Simulation summary

formula; space group; method; unit cell volume [Å³]; number of atoms in the cell; volume per atom [Å³]
W2MoGe6; C222; PBE; 281.2; 18; 15.62